Computed values

According to DFT (r2SCAN), double perovskite La2MgIrO6 has a vibrational entropy at 50 K of 16 J/(mol K), a vibrational entropy at 100 K of 58 J/(mol K), a vibrational entropy at 200 K of 145 J/(mol K), a vibrational entropy at 298 K of 218 J/(mol K), a vibrational entropy at 600 K of 373 J/(mol K) and a vibrational entropy at 1000 K of 495 J/(mol K).
At the DFT (r2SCAN) level, NaSr2IO6 [P21/c] shows a vibrational entropy at 50 K of 18 J/(mol K), a vibrational entropy at 100 K of 63 J/(mol K), a vibrational entropy at 200 K of 150 J/(mol K), a vibrational entropy at 298 K of 221 J/(mol K), a vibrational entropy at 600 K of 372 J/(mol K) and a vibrational entropy at 1000 K of 494 J/(mol K).
At the DFT (r2SCAN) level, Fe2AuAl [No. 139] shows a formation energy relative to the convex hull of 54 meV per atom, an atomisation energy per atom of 4.26 eV per atom, a DOS at EF of 0.37 per eV per atom, an unenhanced Sommerfeld coefficient γ of 3.52 mJ/(mol K²), a density of 10.08 g cm⁻³ and a ΔEf with SOC of -0.194 eV per atom.
According to DFT (r2SCAN), Mo2Mn3Co [No. 166] has a formation energy relative to the convex hull of 218 meV per atom, an atomisation energy per atom of 4.17 eV per atom, a DOS at EF of 0.81 per eV per atom, an unenhanced Sommerfeld coefficient γ of 11.40 mJ/(mol K²) and a density of 8.92 g cm⁻³.